r²SCAN run on Bi6TeO12 (space group R-3) finished: net magnetic moment = 0.00 μB/atom
r²SCAN run on ThCr2Si2-type KNi2Se2 (space group I4/mmm) finished: net magnetic moment = 0.47 μB/atom
r²SCAN run on NaZnWN3 (space group Cmme) finished: net magnetic moment = 0.00 μB/atom
HSEsol run on RbBeAuS2 (space group Cccm) finished: net magnetic moment = 0.00 μB/atom
r²SCAN+rVV10 run on Ti2Mo3Ge3 (space group Fmm2) finished: net magnetic moment = 0.00 μB/atom
GGA-PBE run on Sn4P3 (space group R-3m) finished: net magnetic moment = 0.00 μB/atom
r²SCAN+rVV10 run on CsRb2TlSe2 (space group P21/m) finished: net magnetic moment = 0.00 μB/atom
r²SCAN+rVV10 run on Pd2SeS4 (space group Cmcm) finished: net magnetic moment = 0.00 μB/atom
r²SCAN run on PdAl5 (space group I4/mcm) finished: net magnetic moment = 0.00 μB/atom
r²SCAN+rVV10 run on AlSeCl7 (space group R3m) finished: net magnetic moment = 0.00 μB/atom
GGA-PBE run on Mg3PtAu2In3 (space group P-62m) finished: net magnetic moment = 0.00 μB/atom
r²SCAN run on Sr6Sn2Ge (space group P-62m) finished: net magnetic moment = 0.00 μB/atom
r²SCAN run on KNa2PO4 (space group I-42m) finished: net magnetic moment = 0.00 μB/atom
r²SCAN+rVV10 run on Cu2MgSiTe4 (space group P-42m) finished: net magnetic moment = 0.00 μB/atom
GGA-PBE run on AcGe2 (space group P6/mmm) finished: net magnetic moment = 0.00 μB/atom
r²SCAN+rVV10 run on Cu3BrCl2 (space group P42/mmc) finished: net magnetic moment = 0.00 μB/atom
GGA-PBE run on SrEu2Ti2O7 (space group I4/mmm) finished: net magnetic moment = 1.15 μB/atom
r²SCAN run on TiV2CN2 (space group P-6m2), on the lattice of TiW2CN2 finished: net magnetic moment = 0.32 μB/atom
GGA-PBE run on Rb2LiVO4 (space group Cmc21) finished: net magnetic moment = 0.00 μB/atom
r²SCAN+rVV10 run on Nb2O2N (space group P-3m1) finished: net magnetic moment = 0.00 μB/atom
r²SCAN run on NiTeCl (space group P42/mmc) (remark: the magnetic order is undecided) finished: net magnetic moment = 0.00 μB/atom
r²SCAN+rVV10 run on Cs2CuF4 (space group Cmce) finished: net magnetic moment = 0.14 μB/atom
r²SCAN run on Li2MgBeH6 (space group P-1) finished: net magnetic moment = 0.00 μB/atom
r²SCAN run on SiClF3 (space group R3m) finished: net magnetic moment = 0.00 μB/atom
r²SCAN+rVV10 run on Na6CdTe4 (space group P-42m) finished: net magnetic moment = 0.00 μB/atom
r²SCAN run on Na11Hg2Cd2 (space group Cmm2) finished: net magnetic moment = 0.00 μB/atom
r²SCAN run on K5Cu4O7(O2) (space group P1) (remark: the magnetic order is undecided) finished: net magnetic moment = 0.06 μB/atom
r²SCAN run on Rh6Ge2B (space group P-62m) finished: net magnetic moment = 0.00 μB/atom
r²SCAN run on CsHgCl3 (space group P63/mmc) finished: net magnetic moment = 0.00 μB/atom
r²SCAN run on W2Ni3As (space group P63/mmc) finished: net magnetic moment = 0.21 μB/atom
r²SCAN run on TaMo4Sn4 (space group I4/m) finished: net magnetic moment = 0.00 μB/atom
r²SCAN run on CrO (space group P42/mmc) finished: net magnetic moment = 0.00 μB/atom